Crystal & Symmetry & System & Theory & HSE06-BTE ratio of four-phonon to total scattering for heat-conducting modes at T = 300 K [%] & Phonon MFP at 50% of cumulative κ$_L$ at 300 K from the HSE06 Boltzmann transport equation [nm] \\
\hline
CrNbO4 & C2/m & temperature: 300 & DFT-HSE06 & 10.3 & 57.2 \\